Calculated properties

PbPd(CN)4 [P2/c] | r²SCAN+rVV10 | cell volume (20 atoms): 350.8 Å³